r2SCAN run on GeSn6C [P3m1], (0001)-plane biaxial strain: -1.2% finished: electronic DOS in a window of about ±0.2 eV centered on the Fermi energy = 0.310 states/eV per atom, strain energy per atom = 2.599 meV per atom, average in-plane stress (tensile positive) = -1.256 GPa
r2SCAN run on VNi7 [Fm-3m], (001)-plane biaxial strain: +3%, cell clamped out of plane (remark: doubtful) finished: electronic DOS in a window of about ±0.2 eV centered on the Fermi energy = 1.018 states/eV per atom, degree of spin polarisation around E_F = -82.04 %, maximum site-projected spin moment = 1.018 μB
HSE06 run on HfRhNiSn [F-43m] finished: electronic DOS in a window of about ±0.2 eV centered on the Fermi energy = 0.483 states/eV per atom, mean Fermi velocity ⟨v_F⟩ = 4.756 10⁵ m/s, Voigt–Reuss–Hill shear modulus = 39.70 GPa, E_VRH = 111.0 GPa, C11 = 209.2 GPa, C12 = 167.8 GPa
PBEsol run on CaRuN3 [Cmcm] finished: electronic DOS in a window of about ±0.2 eV centered on the Fermi energy = 0.442 states/eV per atom
PBEsol run on SrPdCuGe2 [I-4m2] finished: electronic DOS in a window of about ±0.2 eV centered on the Fermi energy = 0.471 states/eV per atom
PBEsol run on MgRh2Zn2, (100)-cut slab, thickness: approx. 14 Å, indexing: ordered cell finished: electronic DOS in a window of about ±0.2 eV centered on the Fermi energy = 0.461 states/eV per atom
HSEsol run on AgCuSn2 [P4/mmm] (remark: doubtful) finished: electronic DOS in a window of about ±0.2 eV centered on the Fermi energy = 0.295 states/eV per atom, mean Fermi velocity ⟨v_F⟩ = 10.48 10⁵ m/s
PBEsol run on Mg2YPd4Al (10-10) surface [R-3m], 6.5 Å slab (remark: doubtful) finished: electronic DOS in a window of about ±0.2 eV centered on the Fermi energy = 0.401 states/eV per atom
MS-B86bl run on L12 PtPd3 [Pm-3m], (001)-plane biaxial strain: -3%, cell clamped out of plane finished: electronic DOS in a window of about ±0.2 eV centered on the Fermi energy = 1.625 states/eV per atom, strain energy per atom = 41.90 meV per atom, average in-plane stress (tensile positive) = -16.70 GPa
LDA run on SrAg [Pm-3m] finished: electronic DOS in a window of about ±0.2 eV centered on the Fermi energy = 0.744 states/eV per atom, mean Fermi velocity ⟨v_F⟩ = 6.349 10⁵ m/s
r2SCAN run on hcp iridium [P63/mmc], (11-20)-plane biaxial strain: +1.2% finished: electronic DOS in a window of about ±0.2 eV centered on the Fermi energy = 1.161 states/eV per atom, mean Fermi velocity ⟨v_F⟩ = 5.447 10⁵ m/s, strain energy per atom = 9.043 meV per atom, average in-plane stress (tensile positive) = 8.196 GPa
WC run on TaNb2Mo3 [P4/mmm], in the TaW2Mo3 lattice finished: electronic DOS in a window of about ±0.2 eV centered on the Fermi energy = 0.566 states/eV per atom
rev-vdW-DF2 run on Hf3Se4Te2 [P-3m1] finished: electronic DOS in a window of about ±0.2 eV centered on the Fermi energy = 0.188 states/eV per atom
vdW-DF run on Sn3STe5 [P3m1] finished: electronic DOS in a window of about ±0.2 eV centered on the Fermi energy = 0.696 states/eV per atom
PBEsol run on ScZr2Co (100) surface [Pnma], 9.2 Å slab finished: electronic DOS in a window of about ±0.2 eV centered on the Fermi energy = 1.391 states/eV per atom
r²SCAN+SOC run on V8Au [I4/mmm], (001)-plane biaxial strain: -2% finished: electronic DOS in a window of about ±0.2 eV centered on the Fermi energy = 0.931 states/eV per atom
rev-vdW-DF2 run on Hf2CSe MAX phase, (0001)-plane biaxial strain: +0.8% finished: electronic DOS in a window of about ±0.2 eV centered on the Fermi energy = 0.179 states/eV per atom
r²SCAN+rVV10 run on Co3Zn4 [R-3m], in the Ir3Zn4 lattice (remark: doubtful: a control may not isolate what it is meant to, or may not be quite as described) finished: electronic DOS in a window of about ±0.2 eV centered on the Fermi energy = 0.660 states/eV per atom, degree of spin polarisation around E_F = -52.91 %, maximum site-projected spin moment = 1.805 μB
MS2 run on zinc-blende cupric oxide, under uniaxial strain of +1.2% in the [110] direction finished: electronic DOS in a window of about ±0.2 eV centered on the Fermi energy = 1.149 states/eV per atom, mean Fermi velocity ⟨v_F⟩ = 2.864 10⁵ m/s
PBEsol run on ScTa3Nb4 [P4/mmm] finished: electronic DOS in a window of about ±0.2 eV centered on the Fermi energy = 1.520 states/eV per atom
EV93 run on Zr2MnRh, (110)-cut slab, around 11 Å in thickness finished: electronic DOS in a window of about ±0.2 eV centered on the Fermi energy = 0.673 states/eV per atom, degree of spin polarisation around E_F = -36.83 %, maximum site-projected spin moment = 2.865 μB
LDA run on WRh2Al [P4/mmm], (100)-plane biaxial strain: +2%, cell clamped out of plane finished: electronic DOS in a window of about ±0.2 eV centered on the Fermi energy = 0.340 states/eV per atom, mean Fermi velocity ⟨v_F⟩ = 5.647 10⁵ m/s, strain energy per atom = 20.52 meV per atom, average in-plane stress (tensile positive) = 11.75 GPa
PBEsol run on Ta4VCr5 [P4/mmm] finished: electronic DOS in a window of about ±0.2 eV centered on the Fermi energy = 0.978 states/eV per atom, Voigt–Reuss–Hill shear modulus = 59.32 GPa, E_VRH = 164.2 GPa, C11 = 383.5 GPa, C12 = 157.3 GPa, C13 = 162.4 GPa
r2SCAN run on Ti4AuAsP2 [P-6m2] finished: electronic DOS in a window of about ±0.2 eV centered on the Fermi energy = 0.805 states/eV per atom
PBEsol run on MnFe2Pt2Ni5 [P4/mmm] finished: electronic DOS in a window of about ±0.2 eV centered on the Fermi energy = 1.283 states/eV per atom, degree of spin polarisation around E_F = -24.50 %, maximum site-projected spin moment = 3.141 μB
r²SCAN-L run on Co2Ge [P-62m] finished: electronic DOS in a window of about ±0.2 eV centered on the Fermi energy = 1.112 states/eV per atom, degree of spin polarisation around E_F = -70.98 %, maximum site-projected spin moment = 1.196 μB
PBEsol run on Sc5Ag4Tl [P4/mmm] (remark: doubtful: the average over energy may be far from the value at the Fermi level itself, and can even change the other way) finished: electronic DOS in a window of about ±0.2 eV centered on the Fermi energy = 0.896 states/eV per atom
PBEsol run on Mo2CrRuN4 (10-10) surface [P-3m1], 7.3 Å slab (remark: doubtful) finished: electronic DOS in a window of about ±0.2 eV centered on the Fermi energy = 0.723 states/eV per atom, degree of spin polarisation around E_F = 5.80 %, maximum site-projected spin moment = 1.432 μB
HSE06 run on ZrIrGe [P-6m2] finished: electronic DOS in a window of about ±0.2 eV centered on the Fermi energy = 0.562 states/eV per atom, mean Fermi velocity ⟨v_F⟩ = 4.954 10⁵ m/s, Voigt–Reuss–Hill shear modulus = 95.83 GPa, E_VRH = 247.9 GPa, C11 = 384.7 GPa, C12 = 187.5 GPa
r2SCAN run on V4Mo3 [R-3m], (0001) surface, 12.4 Å film finished: electronic DOS in a window of about ±0.2 eV centered on the Fermi energy = 0.928 states/eV per atom
r2SCAN run on PtNi3Al4 [Im-3m] finished: electronic DOS in a window of about ±0.2 eV centered on the Fermi energy = 0.386 states/eV per atom, Voigt–Reuss–Hill shear modulus = 67.94 GPa, E_VRH = 181.3 GPa, C11 = 219.0 GPa, C12 = 164.3 GPa, C44 = 122.8 GPa
HSE06 run on CaYLi2Sn2 [P-3m1] finished: electronic DOS in a window of about ±0.2 eV centered on the Fermi energy = 0.365 states/eV per atom